Computed values

tetragonal MoO6Sc2 in P4_2/mnm, no. 136; r2SCAN; conventional cell volume (Z = 2) 210.2 Å³
rhombohedral Ni5Pb in R32, no. 155; HSE06 (remark: doubtful); unit cell volume (hexagonal axes, 18 atoms) 237.9 Å³
tetragonal AgAu2In in P4/mmm, no. 123; SevenNet-0 (machine-learned potential); volume of the conventional unit cell 76.13 Å³; number of formula units Z 1
trigonal C2TaZr in P-3m1, no. 164; r2SCAN+SOC; cell volume V 144.1 Å³; number of atoms in the cell 12
tetragonal Si2TaZr2 in P4/mbm, no. 127; LDA; volume of the conventional unit cell 168.5 Å³; number of atoms in the cell 10
triclinic BrClI6 in P-1, no. 2; r2SCAN+D4; cell volume (Z = 2) 656.3 Å³; volume per atom 41.02 Å³
GaAl3N4 in P3m1; PET-MAD-S 1.6 (machine-learned potential); unit cell volume 85.27 Å³; number of formula units Z 1
tetragonal NpO6W in P4, no. 75; r2SCAN+U; conventional cell volume (8 atoms) 122.2 Å³